DFT results

formula, symmetry, functional, remark, result
Mg3Pd4As, "R-3m, rhombohedral", DFT (r2SCAN), "metallic, and in good metals electrons carry most of the heat", ratio of bulk modulus to shear modulus 3.91; P-wave velocity VP 4.47 km/s; transverse elastic wave velocity vt 1.95 km/s; mean sound velocity vm 2.21 km/s; Debye temp. 263 K; minimum phonon thermal conductivity 0.75 W/(m·K)
LuLiSTe, "R-3m, rhombohedral", PET-OMat-S (machine-learned potential), without LO-TO splitting, highest-frequency Γ mode without LO–TO splitting 307 cm⁻¹